Simulation summary

Formula; Space group; Method; Convex hull distance ΔE_hull [meV/atom]; Atomisation energy per atom [eV/atom]; Density ρ [g/cm3]
C₁₇H₁₃BF₄N₂O₃; P1̄; r²SCAN+rVV10; 220; 5.28; 1.69